Calculated properties

MnCr2S4 in C2/m by r2SCAN meta-GGA -> bulk elastic modulus 71 GPa
cubic Nb2Gd2O7 in Fd-3m, double counting: following, bands: r2scan, kelvin: 600 by r2SCAN+DMFT at 600 K -> minimum of the magnetic-ion character at the VBM and at the CBM (DMFT, 0 if gapless or if the gap is set by a wide band) 0.00 %
CaCoAuP in P4/nmm by r2SCAN + spin-orbit coupling -> magneto-crystalline anisotropy energy density K_MCA -0.22 MJ/m³, magnetocrystalline energy -0.10 meV per magnetic atom
Mg3Cd in P63/mmc by DFT (PBEsol) -> ΔEf -0.1 eV per atom; vs measured: formation enthalpy -22.6 kJ/mol for Mg3Cd, or -0.0585 eV/atom (DO19)
Ba3Sr3Ag4 in Amm2 by r2SCAN meta-GGA -> reflection dip wavelength λ_dip 480 nm, reflectance at the dip minimum 48 %
monoclinic NdKSiSe4 in P2_1 by r2SCAN+rVV10 (remark: 4f levels left out) -> E_above_hull 0.0 meV/atom, density 4.43 g cm⁻³
amorphous molybdenum-titanium-tantalum (72 at.% Mo, 16 at.% Ti and 12 at.% Ta) by r2SCAN meta-GGA (remark: a learned potential made the glass; some cells are partly ordered) -> constant-volume specific heat (harmonic approximation, 100 K) 0.162 J/(g K), constant-volume specific heat (harmonic approximation, 150 K) 0.204 J/(g K), constant-volume specific heat (harmonic approximation, 200 K) 0.223 J/(g K), constant-volume specific heat (harmonic approximation, 250 K) 0.233 J/(g K), constant-volume specific heat (harmonic approximation, 300 K) 0.239 J/(g K), constant-volume specific heat (harmonic approximation, 400 K) 0.245 J/(g K)
rhombohedral CaBaS2 in R-3m by DD-r2SCANH -> calculated minimum direct energy gap 4.288 eV
monoclinic C4MnNS5 in C2/c, at 1 GPa by rVV10 -> volume 20 A^3/atom
cubic Cd8Te7Se in F-43m, cadmium-site vacancy, atomic position 16e: 0.62, 0.62, 0.62 by HSE06 hybrid DFT -> transition level ε(0/+2) measured from the VBM 0.30 eV, transition level ε(0/+2) measured down from the CBM 1.10 eV, acceptor ionization energy (-1/0) 0.43 eV, transition level ε(-1/0) measured down from the CBM 0.97 eV, transition level ε(-2/-1) measured from the VBM 0.51 eV, transition level ε(-2/-1) measured down from the CBM 0.89 eV
GaAlP2S8 in P222 by r2SCAN+rVV10 -> volume 25 A^3/atom
P4/nmm TaMoN(001) on Fm-3m PbS(100) by r2SCAN+rVV10 (remark: this method failed a lab check: work of separation) -> work of interfacial separation 1.22 J/m²
orthorhombic SnPdSe in Pca2_1 by r2SCAN meta-GGA -> Se 4p electron count per atom (filled states) 4.5, mean energy of the filled selenium 4p states measured from the Fermi level -3.16 eV
rhombohedral PdGe2Te4 in R-3m by r2SCAN+rVV10 -> Pd 4d projected DOS at the Fermi level (states/eV per Pd atom) 0.56, Ge 4s projected DOS at the Fermi level (states/eV per Ge atom) 0.080, Ge 4p projected DOS at the Fermi level (states/eV per Ge atom) 0.15, Te 5s projected DOS at the Fermi level (states/eV per Te atom) 0.043, Te 5p projected DOS at the Fermi level (states/eV per Te atom) 0.44
C12H19N3O2 in P-1 by r2SCAN+rVV10 -> electron density-of-states effective mass 6.5 m_0, conduction band effective density of states Nc at room temperature 4.1e+20 cm^-3, energy separation to the next conduction band 0.04 eV, hole mass 5.1 m_0, m*_DOS,h 7.3 m_0, effective DOS Nv (T = 300 K) 4.9e+20 cm^-3
orthorhombic Cu2Sr3O5 in Immm, (112) face, outermost layer Cu, subsurface O, from the bulk band edges by r2SCAN meta-GGA -> surface ionization potential 4.8 eV
CuAu-I ordered InGaAs2 in P-4m2, Be on Ga's site next to a vacancy of In, an ordered alloy by HSE06 hybrid DFT (remark: Be_Ga–v_In(0) can rearrange into a lower defect; the host may rearrange around Be_Ga–v_In(0); Be_Ga–v_In can rearrange into a lower defect) -> μ_spin(q = 0) 0 Bohr magnetons
monoclinic Ga3Te2S in C2/m by the study of doping limits (r2SCAN+rVV10, against HSE06's band edges) -> p-type pinning level E_pin − E_VBM -0.40 eV
TiAl-terminated Ti3AlN(001) (antiperovskite type) covered by W(110) by r2SCAN+rVV10 -> work of separation (WoS) 4.19 J/m², work of adhesion Wad (at most 2γ_metal) 4.19 J/m², θc 86 degrees, metal–substrate distance 2.24 Å
orthorhombic PtAgCs2O4 in Amm2 by r2SCAN meta-GGA -> volume 24 A^3/atom
Na4AuPu3S8 in C2/m by r2SCAN meta-GGA -> bandgap calculated with spin–orbit coupling (SOC) 0.00 eV
AgGa(S0.896Se0.104)2 in I-42d, random solid solution by r2SCAN meta-GGA -> volume 22 A^3/atom
trigonal CdMgSSe in P3m1, +3% (0001) biaxial strain, out-of-plane dimension fixed by GLLB-SC -> calculated bandgap energy 2.5 eV
ZnGaAlTe4 in I-4 by r2SCAN+rVV10 -> average phonon frequency of the Zn atoms 136 cm-1, average phonon frequency of the Ga atoms 162 cm-1, average phonon frequency of the Al atoms 283 cm-1, average phonon frequency of the Te atoms 107 cm-1